Computed values

When Ra2MgSeO6 (Fm-3m) is calculated with PBEsol, the volume of the conventional unit cell is 528.3 Å³, the number of atoms in the cell is 40 and the volume per atom is 13.21 Å³. When rhombohedral LiBa2AgBr6 (R3) is calculated with PBEsol, the unit-cell volume (hexagonal axes) is 914.7 Å³ and the number of formula units Z is 3. When monoclinic Sc4GaN5 (C2/m) is calculated with PET-OMat-S (machine-learned potential), the cell volume is 224.7 Å³ and the number of formula units Z is 2. We ran r2SCAN+rVV10 on Cu2MgIn2S5 (Cm) and found that its unit cell volume (Z = 2) is 425.4 Å³. When rhombohedral Mg3MoO6 (R3) is calculated with r2SCAN+U, the unit cell volume (hexagonal axes) is 314.1 Å³, the number of formula units Z is 3 and the volume per atom is 10.47 Å³. When monoclinic MgBe2Nb2S6 (Pm) is calculated with r2SCAN, the unit-cell volume is 185.4 Å³ and the number of formula units Z is 1. When monoclinic MgZnSn2O6 (Pm) is calculated with PBEsol, the cell volume is 236.1 Å³ and the number of atoms in the cell is 20. When monoclinic CoNi14In7 (Cm) is calculated with r2SCAN, the conventional cell volume (Z = 2) is 609.4 Å³. When trigonal Hf2Si4CGe5 (P3m1) is calculated with PET-OMat-S (machine-learned potential), the volume of the conventional unit cell (12 atoms) is 240.6 Å³. We ran EAM (force field) on Pt2CuAg (P4/mmm) and found that its unit cell volume (Z = 1) is 56.66 Å³. When tetragonal Hf4ZrAg5 (P4/mmm) is calculated with PET-OMat-S (machine-learned potential), the volume of the unit cell is 195.8 Å³ and the number of formula units Z is 1. We ran r2SCAN on tetragonal SrLa2B18 (P4/mmm) and found that its volume of the conventional unit cell (Z = 1) is 216.3 Å³. When HfZr2S2Se2Te2 (Cm) is calculated with SCAN+rVV10, the unit cell volume (Z = 2) is 483.6 Å³. When trigonal Hf6PdSn (P3) is calculated with PBEsol, the volume of the unit cell (Z = 3) is 481.4 Å³. We ran r2SCAN on trigonal Hf4Zr2Sn3N4 (P3m1) and found that its cell volume V is 206.8 Å³ and its number of formula units Z is 1. We ran PBEsol on orthorhombic La2O2Cl5 (Cmmm) and found that its cell volume V (18 atoms) is 870.7 Å³. When rhombohedral BAlAsBi (R3m) is calculated with PBEsol, the unit-cell volume (hexagonal axes, Z = 3) is 261.5 Å³. We ran r2SCAN+rVV10 on Cs2CuSbBr6 (R3m) and found that its unit cell volume (hexagonal axes) is 1039 Å³, its number of atoms in the cell is 30 and its volume per atom is 34.64 Å³. When VNiPt2 (I4/mmm) is calculated with r2SCAN, the conventional cell volume (Z = 4) is 217.0 Å³. When Y2Mn3CoGe4 (P-4m2) is calculated with PBEsol, the cell volume V is 159.6 Å³, the number of formula units Z is 1 and the volume per atom is 15.96 Å³. When monoclinic SbB3N4 (Cm) is calculated with r2SCAN, the conventional cell volume (Z = 2) is 158.8 Å³. We ran PET-OMAD-S (machine-learned potential) on KCN (Pmmn) and found that its conventional cell volume is 132.8 Å³ and its number of formula units Z is 2. When monoclinic Co2SbAsS2 (P2_1) is calculated with PET-OMat-S+D3(BJ) (machine-learned potential), the unit cell volume is 180.3 Å³ and the number of atoms in the cell is 12. We ran PBE on rhombohedral Al3Ga2As3Sb2 (R3m) and found that its conventional cell volume (hexagonal axes) is 783.8 Å³ and its number of formula units Z is 3.